Computed values

Task: estimate the r2SCAN shifted to the HSE06 gap result for rubidium magnesium phosphide (Rb2Mg5P4) [Cmcm].
Answer: computed absorption onset relative to the band gap 0.07 eV, direct optical absorption onset E_onset at 10 μm⁻¹ 3.40 eV, α at 589 nm (direct transitions only) 0.00 per μm and η_max of an ideal 0.5 μm thick solar cell (direct transitions only) 7.3 %

Task: estimate the the study of a defect (r2SCAN+rVV10, against HSE06's band edges) result for P on S's site in MgBe2S3 [Cmc21].
Answer: E_f(defect) at E_F = (E_V + E_C)/2 for the most favorable chemical potentials 0.79 eV